At the DFT-r2SCAN level, GaNiTb (Pnma, orthorhombic) shows a reflectance (450 nm) of 46 %, a reflectance (550 nm) of 54 %, a reflectance (633 nm) of 56 % and a reflectance (650 nm) of 56 %.

At the DFT-r2SCAN level, C4Ta2V3 (C2/m, monoclinic) shows a reflectance (450 nm) of 48 %, a reflectance (550 nm) of 49 %, a reflectance (633 nm) of 53 % and a reflectance (650 nm) of 53 %.

According to DFT-r2SCAN, IrRhTaV (I-4m2, tetragonal) has a reflectance (450 nm) of 60 %, a reflectance (550 nm) of 56 %, a reflectance (633 nm) of 55 % and a reflectance (650 nm) of 56 %.

At the r2SCAN+rVV10 level, La2AsSe (I41/amd) shows a reflectance (450 nm) of 26 %, a reflectance (550 nm) of 26 %, a reflectance (633 nm) of 19 % and a reflectance (650 nm) of 18 %.

According to DFT-r2SCAN, IrPt (R-3m, rhombohedral) has a reflectance (450 nm) of 74 %, a reflectance (550 nm) of 76 %, a reflectance (633 nm) of 78 % and a reflectance (650 nm) of 78 %.

According to DFT-r2SCAN, MnB2 (Immm) has a reflectance (450 nm) of 47 %, a reflectance (550 nm) of 50 %, a reflectance (633 nm) of 47 % and a reflectance (650 nm) of 47 %.

According to DFT-r2SCAN, Ga3Pd4 (R-3, rhombohedral) has a reflectance (450 nm) of 48 %, a reflectance (550 nm) of 54 %, a reflectance (633 nm) of 61 % and a reflectance (650 nm) of 62 %.

At the DFT-r2SCAN level, L21 AlRu2Ti shows a reflectance (450 nm) of 50 %, a reflectance (550 nm) of 50 %, a reflectance (633 nm) of 48 % and a reflectance (650 nm) of 47 %.

According to DFT-r2SCAN, Ag6Ca12Sn (Im-3, cubic) has a reflectance (450 nm) of 60 %, a reflectance (550 nm) of 61 %, a reflectance (633 nm) of 59 % and a reflectance (650 nm) of 60 %.

According to DFT-r2SCAN, Al2CuLaRh (P4/nmm, tetragonal) has a reflectance (450 nm) of 52 %, a reflectance (550 nm) of 57 %, a reflectance (633 nm) of 60 % and a reflectance (650 nm) of 60 %.

According to DFT-r2SCAN, BHf2Sb (P63/mmc, hexagonal) has a reflectance (450 nm) of 40 %, a reflectance (550 nm) of 56 %, a reflectance (633 nm) of 56 % and a reflectance (650 nm) of 56 %.

According to DFT-r2SCAN, MgPd6P (R-3) has a reflectance (450 nm) of 47 %, a reflectance (550 nm) of 52 %, a reflectance (633 nm) of 57 % and a reflectance (650 nm) of 57 %.